Simulation summary

Q: What does r2SCAN give for Mo$_3$CrN$_4$ (P-3m1) (remark: doubtful)?
A: The cell volume (Z = 1) is 76.36 Å³.

Q: What does SevenNet-l3i5 (machine-learned potential) give for Co4Pd3Mn2 (C2/m)?
A: The cell volume is 235.6 Å³, the number of formula units Z is 2 and the volume per atom is 13.09 Å³.

Q: What does r2SCAN+rVV10 give for Pb$_4$Zr$_3$O$_{10}$ (I4/mmm)?
A: The cell volume (Z = 2) is 502.8 Å³ and the volume per atom is 14.79 Å³.

Q: What does r2SCAN give for YRu (R-3m)?
A: The cell volume (hexagonal axes, 6 atoms) is 122.0 Å³ and the volume per atom is 20.34 Å³.